First-principles data

La2IrPdAs2O2 (P-4m2, no. 115) by DFT-r2SCAN => states at the Fermi level 0.44 per eV per atom
TlF (Pbcm, no. 57) by r2SCAN+rVV10 => hole density of states mass 5.1 m_e, effective density of valence states at 300 K 2.9e+20 per cm³, distance to the next valence band 0.00 eV
double perovskite Ba2CaIrO6, neutral V_O, under oxygen-rich conditions by DFT-r2SCAN => defect formation energy 3.26 eV
BaAlIrO6 (P312, no. 149) by DFT-r2SCAN => sizes of spin moments (with spin-orbit coupling, Ir) 0.63 μB
Al4SbAs3 (P-43m), O on Sb's site by r2SCAN+rVV10 with HSE06 band edges => transition level above valence band (+1/0) 1.15 eV, transition level below conduction band (+1/0) 0.21 eV, transition level above valence band (0/-1) 1.20 eV, transition level below conduction band (0/-1) 0.16 eV
LiMg2Tl (Fm-3m, no. 225), neutral V_Mg, under magnesium-rich conditions by DFT-r2SCAN => unrelaxed formation energy 0.37 eV
La2O3-Al2O3-SiO2 glass (31.9 mol% Al2O3 and 23 mol% SiO2, balance La2O3) by DFT-HSE06 (remark: a learned potential made the glass) => calculated gap with tail states 5.236 eV
ScBO3(10-14) with a Nb2C(100) overlayer by r2SCAN+rVV10 => shortest distance across 2.06 Å, interface dipole 0.0163 eV
orthorhombic LaScO3 (Pnma, no. 62), T/K = 300 by DFT-r2SCAN => lattice thermal conductivity (a) 4.7 W/(m K), lattice thermal conductivity (b) 5.2 W/(m K), lattice thermal conductivity (c) 5.5 W/(m K)
Na2ZnO2 (P21/c, no. 14) by DFT-r2SCAN => electron mass (at 22° from the normal to the ab plane) 0.32 m_e, electron mass (along b) 0.34 m_e, electron mass (at 13° from [10−1]) 0.35 m_e
C2/c LuNbO4(010) on Fm-3m CaTe(100), fit 2 by r2SCAN+rVV10 with HSE06 band edges => valence offset (film less substrate) -3.73 eV, conduction offset (film less substrate) -0.555 eV
PbGe2SSe2 (Imm2, no. 44) by DFT-r2SCAN => volume 25.0 Å³/atom